First-principles data

Al5 Hf1 Si1 Zr1 (space group Pmma, #51) / r2SCAN / cell volume V: 270.9 Å³ / number of atoms in the cell: 16
cubic BaZrO₃ (space group Pm-3m, #221) / MACE-MPA-0 (machine-learned potential) / volume of the conventional unit cell (5 atoms): 77.11 Å³
C2 Ga1 In1 Sn1 Ta4 (space group P3m1, #156) / r2SCAN / unit cell volume (9 atoms): 144.3 Å³ / volume per atom: 16.03 Å³
Na3AmCl6 (space group R3) / r²SCAN+rVV10 / unit cell volume (hexagonal axes, 30 atoms): 782.1 Å³ / volume per atom: 26.07 Å³
I4 Li1 Mg1 Rb1 (space group I-4, #82) / r2SCAN / cell volume (14 atoms): 602.8 Å³
Cu1 O4 Y2 (space group I4/mmm, #139) / PBEsol / volume of the conventional unit cell (14 atoms): 168.9 Å³
Al1 Cr1 N5 Ti3 (space group Cm, #8) / PBEsol / unit cell volume: 177.9 Å³ / number of formula units Z: 2 / volume per atom: 8.896 Å³
Mg1 Pt1 Ru1 Sn1 (space group Pmmm, #47) / r2SCAN / cell volume V (4 atoms): 64.08 Å³